PBEsol run on Nb3MoN4 in P-6m2 finished: compression modulus = 348 GPa